DFT results

| compound | symmetry | system | experimental value | theory | remark | result |
|---|---|---|---|---|---|---|
| Cs3LiAg2TeS2 | P21/m | (001) surface | - | HSE06, as a correction to r²SCAN+rVV10 | - | surface ionization energy I from DFT-HSE06 1.68 eV; E_vac − E_CBM (HSE06, most stable face) -0.39 eV |
| BeCu2GeTe4 | I-4, no. 82 | (1 0 2)-oriented surface | - | HSE06, as a correction to r²SCAN | from the mean of two faces 0.5 eV apart | surface ionization energy I from DFT-HSE06 5.34 eV; surface electron affinity (EA) from the HSE06 hybrid functional 4.54 eV |
| HgBe2Se3 | Fdd2 | (010) surface | - | HSE06, as a correction to r²SCAN+rVV10 | - | surface ionization energy I from DFT-HSE06 6.13 eV; surface electron affinity (EA) from the HSE06 hybrid functional 3.58 eV |
| InBiSe3 | R3m, no. 160 | (0001)-oriented surface | - | HSE06, as a correction to r²SCAN | from the mean of two unlike faces | surface ionization energy I from DFT-HSE06 6.17 eV; surface electron affinity (EA) from the HSE06 hybrid functional 4.82 eV |
| K7AsS2 | Cmcm | (131) surface | - | HSE06, as a correction to r²SCAN+rVV10 | - | surface ionization energy I from DFT-HSE06 2.02 eV; E_vac − E_CBM (HSE06, most stable face) 0.51 eV |
| Al3AgAs2Te2 | P-4m2, no. 115 | (0 0 1)-oriented surface | - | HSE06, as a correction to r²SCAN+rVV10 | - | surface ionization energy I from DFT-HSE06 4.68 eV; E_vac − E_CBM (HSE06, most stable face) 3.14 eV |
| galena (lead sulphide) | Fm-3m, no. 225 | (1 0 0)-oriented surface, atoms: as cut | PbS (Fm-3m): surface ionisation energy 5 eV (photoemission threshold), surface electron affinity 4.6 eV (300 K) | HSE06, as a correction to r²SCAN+rVV10 | - | surface ionization energy I from DFT-HSE06 4.25 eV; surface electron affinity (EA) from the HSE06 hybrid functional 3.61 eV |
| ordered Mg0.5Hg0.25Cd0.25Se | I-42m, no. 121 | (0 0 1)-oriented surface | - | HSE06, as a correction to r²SCAN+rVV10 | - | surface ionization energy I from DFT-HSE06 6.30 eV; surface electron affinity (EA) from the HSE06 hybrid functional 4.32 eV |